Calculated properties

Q: What does r2SCAN+rVV10 give for NaPaBr6 (C2/m)?
A: The convex hull distance ΔE_hull is 0.0 meV/atom, the cohesive energy Ec is 3.75 eV atom⁻¹, the mass per unit volume is 4.51 g/cm^3 and the formation energy per atom including spin-orbit coupling is -1.649 eV atom⁻¹.